When strontium zinc arsenide (SrZn2As2) in No. 139 is calculated with r²SCAN, the unit cell volume (Z = 2) is 217.4 Å³ and the volume per atom is 21.74 Å³. We ran GGA-PBE on tantalum vanadium oxide (TaVO5) in No. 31 and found that its volume of the unit cell (Z = 2) is 186.7 Å³ and its volume per atom is 13.33 Å³. When Al3 As2 B1 Sb2 in No. 38 is calculated with r²SCAN, the unit cell volume (Z = 2) is 376.7 Å³ and the volume per atom is 23.54 Å³. When magnesium titanium fluoride (MgTiF6) in No. 12 is calculated with r²SCAN, the cell volume V (16 atoms) is 227.2 Å³. When wurtzite ZnTe in P63mc is calculated with GGA-PBEsol, the conventional cell volume is 111.7 Å³ and the number of atoms in the cell is 4. We ran SCAN+rVV10 on lithium thallium sulfide (LiTlS) in No. 156 and found that its unit cell volume (Z = 1) is 69.35 Å³. When HgAl2Te4 in I-4 is calculated with LDA, the cell volume V is 433.0 Å³, the number of formula units Z is 2 and the volume per atom is 30.93 Å³. When NaAgCdSe2 in P3m1 is calculated with PET-OMAD-S (machine-learned potential), the cell volume (5 atoms) is 117.4 Å³. We ran r²SCAN on GdHf3H8 in Pm-3m and found that its cell volume is 112.7 Å³ and its number of atoms in the cell is 12. When double perovskite Ba2MgWO6 is calculated with r²SCAN, the unit cell volume is 534.3 Å³ and the number of atoms in the cell is 40. When Y3Co2Zn intermetallic in No. 123 is calculated with HSE, the cell volume V (6 atoms) is 129.1 Å³. When hexagonal Mn5Si3 in P63/mcm is calculated with HSEsol, the unit-cell volume is 206.7 Å³ and the number of formula units Z is 2. When ilmenite CdSnO3 in R-3 is calculated with PBEsol+D3, the unit cell volume (hexagonal axes, Z = 6) is 391.6 Å³ and the volume per atom is 13.05 Å³. We ran r²SCAN on MoBr3 in R-3 and found that its unit-cell volume (hexagonal axes) is 715.4 Å³ and its number of atoms in the cell is 24. When barium indium germanide (BaInGe) in No. 194 is calculated with r²SCAN, the cell volume is 378.7 Å³, the number of formula units Z is 4 and the volume per atom is 31.56 Å³. When tin germanide (Sn3Ge5) in No. 25 is calculated with r²SCAN, the cell volume is 218.2 Å³ and the number of atoms in the cell is 8. We ran HSE on Br1 Cs4 F3 in No. 47 and found that its unit cell volume is 272.2 Å³ and its number of atoms in the cell is 8. When Ca2RhN2 in I4/mmm is calculated with GGA-PBEsol, the unit-cell volume (Z = 2) is 153.8 Å³. When Hf1 S3 Se1 V1 in No. 156 is calculated with vdW-DF-cx, the conventional cell volume (Z = 1) is 119.6 Å³. When 1T-HfS2 in P-3m1 is calculated with PET-MAD-S 1.6+D3(BJ) (machine-learned potential), the cell volume V is 67.09 Å³, the number of atoms in the cell is 3 and the volume per atom is 22.36 Å³. We ran LDA on Co2LiSn intermetallic in No. 225 and found that its unit cell volume (Z = 4) is 194.2 Å³. We ran GGA-PBEsol on MoCu in Pmma and found that its volume of the conventional unit cell is 53.48 Å³ and its number of atoms in the cell is 4. We ran r²SCAN on Nb3Cu2 intermetallic in No. 139 and found that its volume of the conventional unit cell is 156.5 Å³, its number of atoms in the cell is 10 and its volume per atom is 15.65 Å³. We ran GGA-PBEsol on Br1 Cs2 I5 Pb1 in No. 107 and found that its unit-cell volume is 763.2 Å³ and its number of formula units Z is 2. We ran GGA-PBEsol on nickel phosphide (Ni3P) in No. 63 and found that its cell volume V is 170.4 Å³ and its number of atoms in the cell is 16. We ran GGA-PBEsol on hafnium titanium nickel silicide (HfTiNiSi2) in No. 119 and found that its cell volume is 149.9 Å³, its number of formula units Z is 2 and its volume per atom is 14.99 Å³. We ran r²SCAN on C8 Si5 Ta3 in No. 156 and found that its unit cell volume (16 atoms) is 189.4 Å³. When barium calcium bismuth fluoride (BaCaBiF) in No. 129 is calculated with GGA-PBEsol, the unit cell volume (8 atoms) is 235.7 Å³ and the volume per atom is 29.46 Å³. We ran GGA-PBE on Ge2 Sb2 Te5 in No. 8 and found that its unit cell volume is 579.1 Å³ and its number of formula units Z is 2. When B4 Ba1 La3 O12 in No. 155 is calculated with r²SCAN, the unit-cell volume (hexagonal axes) is 904.2 Å³ and the number of formula units Z is 3. When Fe1 Gd1 Mg11 O36 Si11 in No. 6 is calculated with HSEsol, the volume of the conventional unit cell is 495.0 Å³, the number of formula units Z is 1 and the volume per atom is 8.250 Å³. When Mg3In2Te4 in P-3m1 is calculated with r²SCAN+rVV10, the unit cell volume (18 atoms) is 596.5 Å³ and the volume per atom is 33.14 Å³.